Calculated properties

TASK predicts that hexagonal ErH₃O₃ [P6₃/m] (remark: not the ground state) has a net magnetic moment of 3.00 μB/formula unit.